Computed values

| Compound | Symmetry | Case | Functional | Remark | Result |
|---|---|---|---|---|---|
| Cu2HgIn2S5 | C222_1 | neutral vacancy on the copper sublattice (V_Cu) | DFT-r2SCAN | - | total magnetic moment change ΔM upon vacancy formation 0.00 Bohr magnetons |
| Nb5Te4 | I4/m | - | DFT-r2SCAN | - | bulk modulus 80 GPa |
| zinc-blende beryllium sulfide | F-43m | vanadium on the beryllium site | r2SCAN with HSE06 band edges | - | E_ZPL (hole capture, initial charge 0) 2.32 eV; Franck-Condon shift dFC for capture of a hole by a center of charge 0 0.41 eV; avg. phonon energy (h⁺ capture at q = 0) 55 meV; lower limit of the Huang-Rhys parameter for hole capture at q = 0 7.5; classical barrier for nonradiative hole capture in charge state 0 2.19 eV; vertical emission energy for radiative hole capture by the 0 state 1.90 eV |
| L-cysteine form I (C3H7NO2S) | - | - | r2SCAN+rVV10 | - | electron effective mass 2.40 mₑ |
| perovskite KMgH3 (110)/cubic NaCl (100) junction, coincidence cell 2 | - | - | r2SCAN+rVV10 with HSE06 band edges | - | valence band lineup (KMgH3 measured from NaCl) 1.90 eV; conduction band lineup (KMgH3 measured from NaCl) -1.17 eV |
| TlBaIO6 | P-31c | - | r2SCAN shifted to the HSE06 gap | - | threshold energy for direct absorption of 1 per micrometer 4.06 eV; calculated onset energy in excess of the band gap Eg 0.79 eV; threshold energy for direct absorption of 10 per micrometer 4.64 eV; direct-transition absorption coefficient α(589 nm) 0.00 per μm; ideal solar cell efficiency for a 0.5 μm thick absorber with direct absorption only 0.4 % |
| AgIrSbO6 | P-31c | (0001) surface, ending in Ag over 3 O | DFT-r2SCAN | - | electron work function 4.86 eV |
| Na2Mo3Te3O16 | C2 | - | r2SCAN shifted to the HSE06 gap | - | long-wavelength refractive index 2.13; high-frequency dielectric constant 4.52; real refractive index (589 nm) 2.20; long-wavelength birefringence 0.082; double refraction for 589 nm light 0.093; Abbe value 19 |
| tetragonal Ba2Nb5O9 (001)/cubic YZn (100) | - | - | r2SCAN+rVV10 | - | separation work 2.03 J/m2; shortest film–substrate distance 2.34 Å; ΔΦ (Ba2Nb5O9 relative to YZn) -0.441 eV |
| La2SiAs | Cmcm | - | DFT-r2SCAN | - | calculated density 5.56 g cm⁻³; E_hull (compound itself excluded from the hull) 34 meV/atom; cohesion energy 5.14 eV atom⁻¹; N(EF) 0.48 per eV per atom |
| Zr4Zn3Al | P4/mmm | - | DFT-r2SCAN | - | stiffness matrix element C11 136 GPa; stiffness matrix element C12 85.7 GPa; stiffness matrix element C13 104 GPa; stiffness matrix element C33 128 GPa; stiffness matrix element C44 83.5 GPa; stiffness matrix element C66 56.8 GPa |
| ScAlTeO6 | P-31c | Sc vacancy | r2SCAN with HSE06 band edges | - | ZPL (e⁻ capture at q = -2) 3.16 eV; structural relaxation energy after a defect of charge -2 captures an electron 1.29 eV; average phonon energy for electron capture in charge state -2 72 meV; lower bound on the Huang–Rhys factor S for electron capture in charge state -2 17.9; classical electron capture barrier ΔEb (initial charge -2) 0.68 eV; PL peak position for radiative electron capture by the -2 charge state 1.88 eV |
| YAgSiS4 | P2_1/m | - | DFT-r2SCAN | has imaginary modes | high-frequency dielectric constant 5.50; refr. index 2.34; linear birefringence 0.157; below-bandgap Fresnel reflectance 0.162; electronic polarizability αe 22.7 Å³ per formula unit; highest LO frequency of the IR-active modes 604 cm⁻¹ |
| KCu2MoBr8 | P-1 | - | r2SCAN+U+rVV10 | - | energy separation to the next valence band of the same spin 0.01 eV |
| Rb2PtI4 | I4/mmm | - | r2SCAN+rVV10 shifted to the HSE06 gap | - | refractive index for 589 nm light polarised normal to the c axis 2.12; n (E ∥ c, λ = 589 nm) 1.77 |
| C5H18CeClO10 | P-1 | - | r2SCAN+rVV10 | - | conduction-band density-of-states effective mass 26 mₑ; effective conduction band density of states (300 K) 3.4e+21 cm^-3; energy of the next same-spin conduction band above the lowest conduction band 0.01 eV; spin splitting between the conduction band edges 0.78 eV; DOS effective mass m*_DOS (holes) 22 mₑ; effective density of states for holes at T = 300 K 2.6e+21 cm^-3 |
| C8H13NO2 | P2_1 | - | r2SCAN+rVV10 | - | calculated Eg 3.79 eV |
| Zn5Ga6 | C2/m | - | DFT-r2SCAN | - | σ_abs/V for a small spherical nanoparticle in water at λ = 400–700 nm 5.6 μm²/μm³; σ_abs/V for a small spherical nanoparticle in water at λ = 700–1350 nm 2.1 μm²/μm³ |
| NbVO4 | Cmm2 | - | r2SCAN+U | - | Vzz(Nb) -11.0 ×10²¹ V/m²; niobium electric field gradient (EFG) asymmetry parameter 0.38; Nb NQCC (absolute value) 84.8 MHz; highest Nb NQR frequency 14.0 MHz; Vzz(V) 8.30 ×10²¹ V/m²; vanadium electric field gradient (EFG) asymmetry parameter 0.36 |
| FeCm3O6 | Cmc21 | - | r2SCAN+U | - | energy above the convex hull 1 meV/atom; calculated density 10.19 g cm⁻³; total magnetic moment 0.00 μB per formula unit; formation energy E_f calculated with spin–orbit coupling (SOC) -3.133 eV atom⁻¹ |
| NaBa2AlP3 | C2/m | - | r2SCAN+rVV10 | - | energy above the convex hull 0.0 meV/atom; cohesion energy 3.92 eV atom⁻¹; calculated density 3.74 g cm⁻³ |
| podlesnoite (BaCa2(CO3)2F2) | - | neodymium on the calcium site (Nd_Ca) | r2SCAN with HSE06 band edges | 4f levels left out | E(1-/1+) - E_VBM 4.69 eV; E_CBM - E(1-/1+) 2.08 eV |
| CaNi2Sb2 | I4/mmm | - | DFT-r2SCAN | - | calcium 3d density of states at the Fermi energy per eV per calcium atom 0.27; nickel 3d density of states at the Fermi energy per eV per nickel atom 0.55; antimony 5s density of states at the Fermi energy per eV per antimony atom 0.035; antimony 5p density of states at the Fermi energy per eV per antimony atom 0.30 |
| Ru4CuGa5 | P4/mmm | - | DFT-r2SCAN | - | σ_abs/V for a small spherical nanoparticle in water at λ = 400–700 nm 16 μm²/μm³; σ_abs/V for a small spherical nanoparticle in water at λ = 700–1350 nm 9.1 μm²/μm³ |